DFT results

r2SCAN+rVV10 gives GaSnO₂ [C2/m, no. 12] a cell volume of 2392 Å³ and a number of formula units Z of 40. DFT (r2SCAN) gives Sr₄AgIn₃ [P4/mmm, no. 123] a conventional cell volume of 260.3 Å³, a number of atoms in the cell of 8 and a volume per atom of 32.54 Å³. DFT (r2SCAN) gives Ba₆Rh₂Ag [P3̄1m, no. 162] a cell volume (Z = 1) of 403.3 Å³. PET-OMat-S (machine-learned potential) predicts that Mg2AsI [P3m1] has a unit cell volume (Z = 1) of 109.1 Å³ and a volume per atom of 27.28 Å³. DFT (r2SCAN) gives α-ThSi2-type LaSi₂ a volume of the conventional unit cell of 262.4 Å³ and a number of formula units Z of 4. DFT (r2SCAN) gives In2SbBi [I-42d] a unit cell volume of 589.8 Å³ and a number of formula units Z of 4. GFN1-xTB (tight binding) predicts that Ga₂PAs [P2₁/m, no. 11] has a unit cell volume of 195.5 Å³ and a number of formula units Z of 2. r2SCAN+U predicts that NaVH₃BP₂O₁₀ [C2/c, no. 15] has a cell volume of 703.4 Å³ and a number of atoms in the cell of 72. r2SCAN+D3(BJ) gives K₂Rb₂SeSO₆ [P3m1, no. 156] a conventional cell volume of 231.9 Å³, a number of formula units Z of 1 and a volume per atom of 19.32 Å³. DFT (PBE) gives B2 LuAu a unit-cell volume of 44.26 Å³ and a number of formula units Z of 1. rigid-ion Morse (force field) gives cubic spinel Zn₂GeO₄ a conventional cell volume (Z = 8) of 562.4 Å³. DFT (r2SCAN) predicts that Ti5P3 [P63/mcm] has a cell volume V of 231.2 Å³, a number of formula units Z of 2 and a volume per atom of 14.45 Å³. DFT (r2SCAN) predicts that Heusler MnPd₂Sn has a unit cell volume (Z = 4) of 261.6 Å³ and a volume per atom of 16.35 Å³. PET-MAD-S 1.6+D3(BJ) (machine-learned potential) gives ordered Ga₀.₅Al₀.₅As₀.₅Sb₀.₅ [R3m, no. 160] a volume of the conventional unit cell (hexagonal axes) of 305.1 Å³ and a number of atoms in the cell of 12. hybrid DFT (HSE06) predicts that Ag₂HgSiS₂Se₂ [C2, no. 5] has a unit cell volume of 386.9 Å³, a number of atoms in the cell of 16 and a volume per atom of 24.18 Å³. DFT (PBEsol) gives ordered AlP₀.₅As₀.₅ [P4̄m2, no. 115] a cell volume of 87.68 Å³, a number of atoms in the cell of 4 and a volume per atom of 21.92 Å³.